Calculated properties

## hafnium(IV) silicate (F-43m)
PET-MAD-S 1.6 (machine-learned potential) results
conventional cell volume (Z = 4): 549.6 Å³

## GaAl4As5 (Imm2)
GGA-PBEsol results
unit cell volume: 457.7 Å³
number of formula units Z: 2

## In3ScO6 (R-3)
r2SCAN meta-GGA results
unit-cell volume (hexagonal axes): 775.4 Å³
number of formula units Z: 6

## RuIrBe2GaGe (P4mm)
r2SCAN meta-GGA results
volume of the conventional unit cell: 72.42 Å³
number of formula units Z: 1

## CaGeN (P4/nmm)
HISS results
conventional cell volume: 93.92 Å³
number of atoms in the cell: 6
volume per atom: 15.65 Å³

## RhCu2Ni (Pmm2)
PET-OMat-S (machine-learned potential) results
unit-cell volume (4 atoms): 49.00 Å³

## Cd6S3SeTe2 (P3m1)
DFT-LDA results
conventional cell volume: 333.6 Å³
number of formula units Z: 1
volume per atom: 27.80 Å³

## Ti2MoAlC2 (P3m1)
MACE-MPA-0 (machine-learned potential) results
volume of the conventional unit cell (Z = 2): 150.0 Å³